DFT results

According to HSE06+SOC, mobile holes (h⁺) in ZnGa$_3$ON$_3$ [#1] has a S at carrier concentration 1e+18 cm⁻³ and T = 900 K of 780 μV K⁻¹, a S at carrier concentration 1e+19 cm⁻³ and T = 900 K of 582 μV K⁻¹, a S at carrier concentration 1e+20 cm⁻³ and T = 900 K of 385 μV K⁻¹ and a S at carrier concentration 1e+21 cm⁻³ and T = 900 K of 200 μV K⁻¹.
At the HSE06+SOC level, holes in Ge2OF5 [C2/m] shows a S at carrier concentration 1e+18 cm⁻³ and T = 900 K of 789 μV K⁻¹, a S at carrier concentration 1e+19 cm⁻³ and T = 900 K of 591 μV K⁻¹, a S at carrier concentration 1e+20 cm⁻³ and T = 900 K of 392 μV K⁻¹ and a S at carrier concentration 1e+21 cm⁻³ and T = 900 K of 191 μV K⁻¹.
At the HSE06+SOC level, n-type carriers in LiAsF$_6$ [#148] shows a S at carrier concentration 1e+18 cm⁻³ and T = 900 K of -653 μV K⁻¹, a S at carrier concentration 1e+19 cm⁻³ and T = 900 K of -455 μV K⁻¹, a S at carrier concentration 1e+20 cm⁻³ and T = 900 K of -261 μV K⁻¹ and a S at carrier concentration 1e+21 cm⁻³ and T = 900 K of -99 μV K⁻¹.
At the HSE06+SOC level, n-type carriers in zincblende CdSe [#216] shows a S at carrier concentration 1e+18 cm⁻³ and T = 900 K of -364 μV K⁻¹ and a S at carrier concentration 1e+19 cm⁻³ and T = 900 K of -180 μV K⁻¹.
According to HSE06+SOC, n-type carriers in HfSn(PO$_4$)$_2$ [#12] has a S at carrier concentration 1e+18 cm⁻³ and T = 900 K of -794 μV K⁻¹, a S at carrier concentration 1e+19 cm⁻³ and T = 900 K of -596 μV K⁻¹, a S at carrier concentration 1e+20 cm⁻³ and T = 900 K of -397 μV K⁻¹ and a S at carrier concentration 1e+21 cm⁻³ and T = 900 K of -195 μV K⁻¹.
According to HSE06+SOC, mobile holes (h⁺) in Mg$_4$Te$_3$Se [#115] has a S at carrier concentration 1e+18 cm⁻³ and T = 900 K of 706 μV K⁻¹, a S at carrier concentration 1e+19 cm⁻³ and T = 900 K of 509 μV K⁻¹, a S at carrier concentration 1e+20 cm⁻³ and T = 900 K of 316 μV K⁻¹ and a S at carrier concentration 1e+21 cm⁻³ and T = 900 K of 147 μV K⁻¹.
At the HSE06+SOC level, holes in GeAsTe3 [P-31m] shows a S at carrier concentration 1e+18 cm⁻³ and T = 900 K of -56 μV K⁻¹, a S at carrier concentration 1e+19 cm⁻³ and T = 900 K of 370 μV K⁻¹, a S at carrier concentration 1e+20 cm⁻³ and T = 900 K of 259 μV K⁻¹ and a S at carrier concentration 1e+21 cm⁻³ and T = 900 K of 86 μV K⁻¹.
According to r²SCAN+SOC, mobile holes (h⁺) in alpha-B$_2$O$_3$ [#152] (remark: The holes are so heavy that they may hop rather than move in bands, which the calculation assumes) has a S at carrier concentration 1e+18 cm⁻³ and T = 900 K of 946 μV K⁻¹, a S at carrier concentration 1e+19 cm⁻³ and T = 900 K of 748 μV K⁻¹, a S at carrier concentration 1e+20 cm⁻³ and T = 900 K of 550 μV K⁻¹ and a S at carrier concentration 1e+21 cm⁻³ and T = 900 K of 352 μV K⁻¹.
According to r²SCAN+SOC, n-type carriers in B1 MgO has a S at carrier concentration 1e+18 cm⁻³ and T = 900 K of -508 μV K⁻¹, a S at carrier concentration 1e+19 cm⁻³ and T = 900 K of -313 μV K⁻¹ and a S at carrier concentration 1e+20 cm⁻³ and T = 900 K of -136 μV K⁻¹.
At the HSE06+SOC level, holes in TeSe3O [P1] shows a S at carrier concentration 1e+18 cm⁻³ and T = 900 K of 743 μV K⁻¹, a S at carrier concentration 1e+19 cm⁻³ and T = 900 K of 545 μV K⁻¹, a S at carrier concentration 1e+20 cm⁻³ and T = 900 K of 347 μV K⁻¹ and a S at carrier concentration 1e+21 cm⁻³ and T = 900 K of 152 μV K⁻¹.
At the r²SCAN+SOC level, mobile holes (h⁺) in Be$_3$N$_2$ [#206] shows a S at carrier concentration 1e+18 cm⁻³ and T = 900 K of 781 μV K⁻¹, a S at carrier concentration 1e+19 cm⁻³ and T = 900 K of 583 μV K⁻¹, a S at carrier concentration 1e+20 cm⁻³ and T = 900 K of 385 μV K⁻¹ and a S at carrier concentration 1e+21 cm⁻³ and T = 900 K of 192 μV K⁻¹.
At the HSE06+SOC level, mobile holes (h⁺) in Zn$_2$Sn$_2$AsP$_3$ [#5] shows a S at carrier concentration 1e+18 cm⁻³ and T = 900 K of 651 μV K⁻¹, a S at carrier concentration 1e+19 cm⁻³ and T = 900 K of 454 μV K⁻¹, a S at carrier concentration 1e+20 cm⁻³ and T = 900 K of 264 μV K⁻¹ and a S at carrier concentration 1e+21 cm⁻³ and T = 900 K of 107 μV K⁻¹.
According to HSE06+SOC, electrons in Zn3GaB6PO12 [R3m] has a S at carrier concentration 1e+18 cm⁻³ and T = 900 K of -585 μV K⁻¹, a S at carrier concentration 1e+19 cm⁻³ and T = 900 K of -388 μV K⁻¹, a S at carrier concentration 1e+20 cm⁻³ and T = 900 K of -204 μV K⁻¹ and a S at carrier concentration 1e+21 cm⁻³ and T = 900 K of -89 μV K⁻¹.
According to HSE06+SOC, mobile holes (h⁺) in Sr$_2$ZnSbN [#11] has a S at carrier concentration 1e+18 cm⁻³ and T = 900 K of 535 μV K⁻¹, a S at carrier concentration 1e+19 cm⁻³ and T = 900 K of 362 μV K⁻¹ and a S at carrier concentration 1e+20 cm⁻³ and T = 900 K of 182 μV K⁻¹.
According to r²SCAN+SOC, n-type carriers in SrLaScO$_4$ [#36] has a S at carrier concentration 1e+18 cm⁻³ and T = 900 K of -688 μV K⁻¹, a S at carrier concentration 1e+19 cm⁻³ and T = 900 K of -490 μV K⁻¹, a S at carrier concentration 1e+20 cm⁻³ and T = 900 K of -295 μV K⁻¹ and a S at carrier concentration 1e+21 cm⁻³ and T = 900 K of -126 μV K⁻¹.
At the HSE06+SOC level, electrons as charge carriers in cubic double perovskite BiNaRb2F6 shows a S at carrier concentration 1e+18 cm⁻³ and T = 900 K of -779 μV K⁻¹, a S at carrier concentration 1e+19 cm⁻³ and T = 900 K of -581 μV K⁻¹, a S at carrier concentration 1e+20 cm⁻³ and T = 900 K of -382 μV K⁻¹ and a S at carrier concentration 1e+21 cm⁻³ and T = 900 K of -181 μV K⁻¹.